## β-Ag2MoO4(110)/orthorhombic Ca2SnO4(101) interface
r2SCAN+rVV10 with HSE06 band edges results
valence band offset E_v(film) − E_v(substrate): 0.01 eV
conduction band offset E_c(film) − E_c(substrate): -0.97 eV

## SrCa3Pd4P4 (No. 25)
WC results
density of states N(E) averaged over approximately E_F ± 0.4 eV: 0.421 states/eV per atom

## Sc3Au2Zn2 (No. 65)
DFT-r2SCAN results
unscreened Drude plasma energy: 4.67 eV
smallest principal value of unscreened ħω_p: 3.25 eV
lowest plasmon frequency: 12.47 eV
plasmonic quality factor −ε_1/ε_2 at 633 nm: 0.66
solar absorptance of an opaque sample: 38 %
visible light transmittance of a 10 nm film: 46 %

## P6/mmm TaB2(0001) on P63/mmc WS2(0001)
r2SCAN+rVV10 results
minimum atom–atom distance between film and substrate: 2.50 Å
interfacial dipole: 0.161 eV